Computed values

When electrons in RbCa2Nb3O10 (P4/mmm, tetragonal) is calculated with HSE06 + SOC, the peak τ-scaled power factor σS²/τ at 300 K under the constraint abs(S) ≥ 100 μV K⁻¹ is 4.0 ×10¹⁰ W/(m K² s) and the peak τ-scaled power factor σS²/τ at 600 K under the constraint abs(S) ≥ 100 μV K⁻¹ is 12 ×10¹⁰ W/(m K² s).

When TlIn2WF8 (C2/m, monoclinic) is calculated with r2SCAN+U, the energy above the convex hull is 184 meV per atom and the density is 5.92 g/cm^3.

We ran r2SCAN with HSE06 band edges on interstitial H in CaZrSi2O7 (C2) (in the growth that favours it most) (remark: further charges may be stable) and found that its defect formation energy at the valence band maximum (q = +1) is -2.32 eV and its defect formation energy at the valence band maximum (q = -1) is 6.79 eV.

When AgAl3As2Se2 (P-4m2, tetragonal) is calculated with r²SCAN, the ratio of bulk modulus to shear modulus is 2.43, the longitudinal speed of sound is 4.86 km s⁻¹, the vt is 2.51 km s⁻¹, the average speed of sound is 2.81 km s⁻¹, the Debye temperature is 291 K and the κL,min is 0.66 W/mK.

When La4Ga2P (C2/m, monoclinic) is calculated with r²SCAN, the plasma frequency is 2.10 eV, the square root of the mean-square Fermi velocity is 2.55 ×10⁵ m/s, the figure of merit ρ0λ is 31.3 ×10⁻¹⁶ Ω m², the ωp,min is 1.79 eV, the ωp,max is 2.34 eV and the resistivity × MFP along the best axis is 26.5 ×10⁻¹⁶ Ω m².

When PbTi3O7 (P21/m, monoclinic) is calculated with Slack's formula on r2SCAN's elastic constants, the lattice thermal conductivity at 300 K from the Slack model is 5.9 W/mK.

When a (001) film of MnNi2 (about 11 Å thick ({100} on the underlying cubic axes), with Pd for the outermost Mn) is calculated with HSE06, the net spin moment is 1.27 μB per atom.

We ran r2SCAN+rVV10 on Fe2B (001)/HfSi (210) and found that its W_sep is 3.45 J m-2, its shortest interatomic distance across the interface is 2.15 angstrom and its contact potential Vc is 1.28 eV.

When Na2Y2SnS6 (C2/m, monoclinic) is calculated with r2SCAN shifted to the HSE06 gap, the zero-frequency electronic refractive index is 2.29, the high-frequency relative permittivity is 5.25, the 589 nm refractive index is 2.46, the birefringence in the long-wavelength limit is 0.179, the Δn at 589 nm is 0.272 and the direct optical absorption onset E_onset at 1 μm⁻¹ is 2.69 eV.

We ran PET-MAD-S 1.6 (machine-learned potential) on Tl2ZnF4 (I4/mmm, tetragonal) and found that its lowest optical-branch frequency at the BZ center (negative for an imaginary mode) is 36.41 cm-1.

When Y(SeO4)F (C2/m, monoclinic) is calculated with r²SCAN, the low-frequency dielectric constant is 7.5.

We ran r2SCAN+U on Ba4Fe2PtO10 (Cmce, orthorhombic) and found that its compression modulus is 102 GPa.

When MgAl2Si2(0001) (P-3m1, trigonal) (outermost layer a half layer of Mg, subsurface Si) is calculated with r²SCAN, the surface energy per unit area is 0.69 J m-2.

When Ba2NiZn6 (P-3m1, trigonal) is calculated with r²SCAN, the ρλ along the worst axis is 20.8 ×10⁻¹⁶ Ω m².

We ran r²SCAN on Ba8Al10O5(BO3)12 (P-1, triclinic) and found that its low-frequency dielectric constant is 8.1.

When C9H27Ge4 (R-3, rhombohedral) is calculated with r2SCAN+rVV10, the energy above the convex hull is 75 meV per atom, the cohesion energy is 3.86 eV per atom and the density is 1.80 g/cm^3.